Calculated properties

At the r²SCAN+rVV10 with HSE06 band edges level, Pnma YCuS2(101) on P4/nmm TmOI(001) (remark: 4f levels left out) shows a valence band lineup (YCuS2 measured from TmOI) of 0.76 eV and a conduction band lineup (YCuS2 measured from TmOI) of -0.61 eV. At the r²SCAN+U level, Sr2FeO3Cl in P4/nmm shows a mean Sr on-site force constant of 113 N/m, a mean Fe on-site force constant of 278 N/m, a mean O on-site force constant of 151 N/m and a mean Cl on-site force constant of 60 N/m. According to r²SCAN, Sr5Ir6O18 in Im-3 has a magnetic moment per atom of 0.00 μ_B/atom. At the r²SCAN level, CsIn5S8 in C2/m (calculated at 300 K) shows a lattice contribution to the thermal conductivity parallel to a of 0.58 W/(m·K), a κL,b of 1.1 W/(m·K) and a c-axis lattice thermal conductivity of 0.57 W/(m·K). At the r²SCAN level, Tm2Al3Si2 in C2/m shows a Vzz at the Si nucleus of 1.95 ×10²¹ V/m² and an EFG asymmetry parameter η at the Si site of 0.58. According to r²SCAN, TaNbSi2As2 in P4mm has a Vzz at the Ta nucleus of -13.6 ×10²¹ V/m², an EFG asymmetry parameter η at the Ta site of 0.00, a modulus of the tantalum nuclear quadrupole coupling e²Qq/h of 1044 MHz, a position of the highest-frequency peak in the tantalum NQR spectrum of 224 MHz, a Vzz at the Nb nucleus of -4.95 ×10²¹ V/m² and an EFG asymmetry parameter η at the Nb site of 0.00. At the r²SCAN level, NiPdSi2 in Pmc21 shows a first-neighbor distance r(Ni–Si) of 2.30 Å and a first-neighbor distance r(Pd–Si) of 2.40 Å. At the r²SCAN+U level, the Mg3Ni3MnO8(11-23) surface in R-3m (remark: may be polar) shows a specific surface energy of 1.92 J m-2. At the HSE06 level, C14H12Cl2N2O in P-1 shows a calculated band gap Eg of 3.14 eV. At the r²SCAN+rVV10 level, BaCu2S2 in I4/mmm shows a ΔHf of -1.14 eV per atom. At the r²SCAN level, Pd7In in I4/mmm (+2% uniaxial strain along [100]) shows a mean density of states in a window of roughly ±0.2 eV centred on EF of 1.162 states/eV per atom, an energy relative to the unstrained structure of 1.100 meV per atom and an applied uniaxial stress (σ > 0 for tension) of 1.192 GPa. At the r²SCAN level, Sr4InGe in C2/c shows a magnetic moment per atom of 0.02 μ_B/atom. At the r²SCAN+U level, Fe9O14 in P-1 shows a magnetic moment per atom of 0.17 μ_B/atom. According to r²SCAN+U, MnV3Sb2(PO4)6 in P1 has a C44 of 27.7 GPa, a C55 of 27.1 GPa, a C66 of 46.0 GPa, a C14 of 1.2 GPa, a C15 of 4.3 GPa and a C16 of -2.0 GPa. According to r²SCAN+rVV10, LiAgSn2Se4 in Fmm2 has a volume of 25.9 Å³ per atom. According to r²SCAN+rVV10, amorphous Hf–Al–Si–Ti–O (19.1 at.% Hf, 8.7 at.% Al, 4.5 at.% Si, 2.4 at.% Ti and 65.2 at.% O) (remark: a learned potential made the glass) has a density of 6.86 g cm⁻³. According to r²SCAN, RbKHfO2(O2) in P21/c has a magnetic moment per atom of 0.00 μ_B/atom. According to r²SCAN, AgHf2(PO4)3 in R-3c has an ε∞ of 2.94, an ionic permittivity of 9.13, a refractive index n of 1.72, a birefringence of 0.036, a reflectivity below the band gap of 0.069 and an electronic polarisability of 24.0 Å³ per formula unit. At the r²SCAN level, Zn5Sn3P6Te2 in I-43m shows a volume of 23.9 Å³ per atom. At the r²SCAN level, BaAu6Si in R-3m shows an imaginary part of the dielectric constant due to interband transitions at 3 eV of 11 and an imaginary part of the dielectric constant due to interband transitions at 5 eV of 5.3. According to r²SCAN, LaTaTcO6 in P1 has a ΔHf of -2.81 eV per atom. At the r²SCAN level, CaYMg14 in P-6m2 shows an absorption cross section per unit volume of a small sphere in water from 400 to 700 nm of 14 μm²/μm³ and an absorption cross section per unit volume of a small sphere in water from 700 to 1350 nm of 1.9 μm²/μm³. At the r²SCAN level, Zr9Nb4O3 in P63/mmc shows an unscreened plasma energy of the conduction electrons of 2.04 eV, a lowest of the three principal unscreened plasma energies of 1.94 eV, an energy of the lowest-lying plasmon of 17.73 eV, a Q_LSP (−ε′/ε″) at 633 nm of 0.07, a total solar absorptance of an opaque surface of 40 % and a visible light transmittance of a 10 nm film of 19 %. According to r²SCAN, NiCu2Zn in C2/m has a density of electronic states at εF of 0.34 per eV per atom.